DFT results

crystal & space group & functional & result \\
\hline
SnP2Se3S3 & R3, rhombohedral & r²SCAN+rVV10 & hole mass (in the ab plane) 0.57 m_e; hole mass (along c) 39 m_e \\
kaliochalcite (KCu2H3S2O10) & - & DFT (r2SCAN) & hole mass (along b) 5.3 m_e; hole mass (at 8° from a) 6.3 m_e \\